DFT results

BaSrCrBiSe6 (space group F-43m) was studied in DFT (PBEsol) (remark: another spin order may be lower), where its magnetic moment equals 2.42 μB/formula unit.